Simulation summary

| Compound | Symmetry | Method | Remark | Bulk over shear modulus | Longitudinal sound speed [km/s] | Transverse sound speed [km/s] | Mean sound speed [km/s] | Debye temperature [K] | Minimum lattice thermal conductivity [W/(m K)] |
|---|---|---|---|---|---|---|---|---|---|
| GdOsB₄ | No. 55 | r²SCAN | metallic, and in good metals electrons carry most of the heat | 1.24 | 6.90 | 4.30 | 4.74 | 647 | 1.8 |
| AcBiSnO₆ | No. 163 | r²SCAN | - | 2.51 | 4.94 | 2.52 | 2.82 | 335 | 0.88 |